At the PBEsol level, orthorhombic Ta$_4$CuNiAl$_4$ in Amm2 shows a unit cell volume (20 atoms) of 301.2 Å³.
According to LDA, trigonal Ge$_2$InGaTe$_5$ in P3m1 has a unit-cell volume (Z = 1) of 242.1 Å³ and a volume per atom of 26.90 Å³.
According to LDA, TiRhCuGa in F-43m has a cell volume V of 212.8 Å³ and a number of formula units Z of 4.
According to r²SCAN, orthorhombic BiCuNiSe$_3$ in P2$_1$2$_1$2$_1$ has a unit-cell volume (Z = 4) of 522.5 Å³.
According to r²SCAN, CuPt-ordered InGaP$_2$ in R3m has a cell volume (hexagonal axes) of 275.4 Å³, a number of formula units Z of 3 and a volume per atom of 22.95 Å³.
At the r²SCAN level, monoclinic Sn$_3$As$_2$O in Cm shows a volume of the conventional unit cell of 283.1 Å³ and a number of formula units Z of 2.
According to PBE, monoclinic Co$_4$HfZrSi$_4$ in C2/m has a conventional cell volume of 268.8 Å³, a number of atoms in the cell of 20 and a volume per atom of 13.44 Å³.
At the PET-MAD-S 1.6 (machine-learned potential) level, HfZrAl4 in F-43m shows a cell volume V (24 atoms) of 412.0 Å³.
At the PBE0 level, tetragonal Y$_2$Fe$_{14}$B in P4$_2$/mnm shows a cell volume of 956.8 Å³ and a number of atoms in the cell of 68.
At the r²SCAN level, manganese germanium phosphide chalcopyrite shows a volume of the unit cell of 329.3 Å³ and a number of atoms in the cell of 16.
At the PET-OMAD-S (machine-learned potential) level, orthorhombic Sn$_3$SiO$_8$ in Cmmm shows a unit cell volume (24 atoms) of 263.8 Å³.
At the RPBE level, periclase (magnesium monoxide) shows a unit cell volume (8 atoms) of 80.49 Å³.